disodium hydrogen phosphite (Na2HPO3) in P2_1/c / DFT-r2SCAN (remark: without LO-TO splitting) / highest optical phonon frequency at Γ 2431 cm^-1
gallium tin iridium sulfide GaSnIrS2 in Cm / DFT-r2SCAN (remark: signs depend on the cell's orientation) / nonlinear optical coefficient d11 118 pm/V / nonlinear optical coefficient d12 76.0 pm/V / nonlinear optical coefficient d32 -63.9 pm/V / nonlinear optical coefficient d13 53.7 pm/V / nonlinear optical coefficient d31 -31.2 pm/V / nonlinear optical coefficient d33 -11.4 pm/V
V3Sb2 in C2/m / DFT-r2SCAN / net spin moment with SOC 1.95 μB per formula unit
zinc manganese uranium oxide ZnMn2UO6 in R3 / r2SCAN+U+rVV10 / ΔEf -2.46 eV atom⁻¹
Zr12TiZn3 intermetallic in P4/mmm / DFT-r2SCAN / average atomic basin volume of zirconium from Bader analysis 20.6 Å^3 / average atomic basin volume of titanium from Bader analysis 17.8 Å^3 / average atomic basin volume of zinc from Bader analysis 23.1 Å^3
In6ICl5 in C2/m / r2SCAN+rVV10 / occupied Cl 3p band center relative to the valence band maximum -3.73 eV
strontium bismuth fluoride SrBiF5 in Pbcm / r2SCAN shifted to the HSE06 gap / n(0) 1.63 / high-frequency dielectric constant ε∞ 2.65 / n at 589 nm 1.64 / optical anisotropy Δn in the long-wavelength limit 0.034 / refractive-index anisotropy at 589 nm 0.036 / Abbe number (νd) 53
C16H4Cl4N4 in P-1 / HSE06+D3(BJ) / me* 3.79 m₀
barium vanadium oxide BaVO3 in C222_1 / r2SCAN+U / elastic stiffness constant C44 72.2 GPa / elastic stiffness constant C55 67.7 GPa / elastic stiffness constant C66 81.1 GPa
Ce2PdIn8 intermetallic in P4/mmm / DFT-r2SCAN / density of states at the Fermi energy 0.49 per eV per atom
HfTi2Al5 intermetallic in I4/mmm / DFT-r2SCAN / absolute value of eQV_zz/h at the titanium nucleus 14.8 MHz / highest Ti NQR frequency 3.18 MHz
CaAu8Bi3 intermetallic in R3m / DFT-r2SCAN / hyperbolic bandwidth 0.00 eV / average interband dielectric loss factor ε″ over the 800–2500 nm band 44
SrPt3Bi3 in P63/m / r2SCAN+rVV10 / reflectance at 450 nm 40 % / reflectance at 550 nm 50 % / reflectance at 633 nm 51 % / reflectance at 650 nm 50 %
CeTl2Se2Cl2 in I4/mmm / r2SCAN+rVV10 / mean atomic volume 34.4 Å^3/atom
KMoS2O8 in P-3 / r2SCAN+U / magnetization M 0.25 Bohr magnetons per atom
Ti(10-10) covered by trigonal SiO2(01-11) / r2SCAN+rVV10 (remark: this method missed its lab check) / out-of-plane static dielectric constant of the film 4.67
Sn2Si2O7 in P-1 / DFT-r2SCAN / Si–O nearest-neighbor distance 1.60 Å / Sn–O nearest-neighbor distance 1.98 Å
Tb2O2Te in I4/mmm / DFT-r2SCAN / ΔEf -3.29 eV atom⁻¹
AgCuCl6 in R-3 / rVV10 (remark: doubtful: it includes the strain energy of another functional's geometry) / ΔEf -0.39 eV atom⁻¹
AlIn3Ga4P6Sb2 in Pm / r2SCAN-L (remark: doubtful: it includes the strain energy of another functional's geometry) / mixing enthalpy with respect to R3m In2Ga2P3Sb and R3m Al2Ga2P3Sb 1.945 meV per atom
Sr4Ga3Al intermetallic in Pmm2 / DFT-r2SCAN / unscreened plasma energy of the conduction electrons 2.84 eV / minimum unscreened plasma energy over polarizations 1.95 eV / position of the lowest plasmon resonance 10.47 eV / localised surface plasmon Q factor (−ε1/ε2) for 633 nm light 0.01 / opaque-surface solar absorptance α_sol 52 % / daylight transmission at 10 nm thickness 38 %
barium copper plutonium selenide BaCuPuSe3 in Cmcm / r2SCAN+rVV10 / E_hull 0.0 meV per atom / E_coh 4.75 eV atom⁻¹ / ρ 7.18 g/cm^3 / formation energy E_f calculated with spin–orbit coupling (SOC) -1.702 eV atom⁻¹
NiAl2 intermetallic in P-3m1 / DFT-r2SCAN / ρ 4.636 g/cm^3 / average nearest-neighbor distance ⟨dNN⟩ 2.456 Å / cell length a 2.772 Å / c-axis lattice parameter 6.065 Å / mean bond length between the Al site and its 12 nearest neighbours 2.708 Å
NdNiSn in Pnma / DFT-r2SCAN / average interband dielectric loss factor ε″ over the 800–2500 nm band 22